Formula & Symmetry & System & Method & Remark & Result \\
\hline
CsBaVS$_{4}$ & P2$_{1}$/m & - & r2SCAN+rVV10 & - & electron density of states mass 4.8 m_e; effective density of conduction states at 300 K 2.6e+20 per cm³; distance to the next conduction band 0.00 eV; hole mass 1.5 m_e; hole density of states mass 2.6 m_e; effective density of valence states at 300 K 1.1e+20 per cm³ \\
BaSrMgIn & F-43m & - & r2SCAN & - & formation energy -0.31 eV/atom \\
AuGeP & C2 & - & r2SCAN & - & strongest Raman line 325 cm-1; strongest Raman line percent of area 21; strongest Raman line efficiency 13000 ×10⁻⁹ per cm per sr; total Raman efficiency 60000 ×10⁻⁹ per cm per sr; mean electronic permittivity 19.93 \\
GeSn (50% Sn) & Fd$\bar{3}$m & random substitutional alloy & r2SCAN & - & mean nearest neighbour distances (Ge–Ge) 2.51 Å; mean nearest neighbour distances (Ge–Sn) 2.66 Å; mean nearest neighbour distances (Sn–Sn) 2.80 Å \\
cubic ZrC(100)/tetragonal Pd$_{4}$S(001) interface & - & - & r2SCAN+rVV10 & - & work of separation 3.16 J/m²; shortest distance across 2.06 Å; contact potential -0.868 eV \\
Pt$_{2}$Te$_{3}$ & R$\bar{3}$c & lead incorporated on the platinum sublattice, 1 out of 12 & rev-vdW-DF2 & - & density of states within about 0.4 eV of the Fermi level 0.525 states/eV per atom \\
double perovskite Ba$_{2}$LuSbO$_{6}$ & - & 300 K & r2SCAN & - & frequency below which heat is carried (50%) 82 cm-1; frequency below which heat is carried (90%) 181 cm-1 \\
Hf$_{2}$Zr$_{2}$S$_{5}$Se$_{3}$ & Pm & - & r2SCAN+D3(BJ) & - & electron effective mass 0.49 m_e \\
Ca2Zr3O8 & C2/m & interstitial Ca, in the growth that favours it most & r2SCAN with HSE06 band edges & further charges may be stable & formation energy with Fermi level at valence band top (charge +2) -7.15 eV; formation energy with Fermi level at valence band top (charge +1) -2.69 eV \\
La$_{5}$AuGa$_{4}$ & P4/mmm & - & r2SCAN & - & electrons per atom (filled shells, La 5d) 2.2; band centre from the Fermi level (filled shells, La 5d) -2.05 eV; electrons per atom (filled shells, La 4f) 0.2; band centre from the Fermi level (filled shells, La 4f) -1.22 eV; electrons per atom (filled shells, Au 5d) 9.6; band centre from the Fermi level (filled shells, Au 5d) -4.79 eV \\
Pd$_{4}$Al$_{3}$Ge & R3 & - & r2SCAN, at 300 K with vibrations & - & volume at 300 K with vibrations by r2SCAN 14.76 Å³ per atom \\
CaVP2O7 & P21/c & - & r2SCAN+U & - & largest spin moment within a sphere 2.27 μB; best other order less best altermagnet -4.4 meV per magnetic atom \\
Ag4Au3Zn & Immm & - & r2SCAN & - & field gradient Vzz (Zn) 1.96 ×10²¹ V/m²; field gradient's asymmetry (Zn) 0.19; quadrupole coupling size (Zn) 5.79 MHz; highest NQR line (Zn) 1.72 MHz \\
HfAu4Al3 & P4/mmm & - & PBEsol & - & volume 16.7 Å³/atom \\
NiV2O6 & C2/c & - & r2SCAN+U & - & rms displacement at 298 K (Ni, a) 0.079 Å; rms displacement at 298 K (Ni, b) 0.087 Å; rms displacement at 298 K (Ni, c) 0.088 Å; rms displacement at 298 K (V, a) 0.083 Å; rms displacement at 298 K (V, b) 0.104 Å; rms displacement at 298 K (V, c) 0.079 Å \\
ZnGeAs$_{2}$ & Pmc2$_{1}$ & - & r2SCAN & - & magnetic moment 0.00 μB/atom \\